Formula; Symmetry; Method; Result
Heusler Co2HfSn; -; DFT-r2SCAN; "Co local moment 1.23 μB; Hf local moment -0.15 μB"
monoclinic Y2NiCoO6; P21/c; r²SCAN+U; "Ni local moment 1.56 μB; Co local moment 1.32 μB"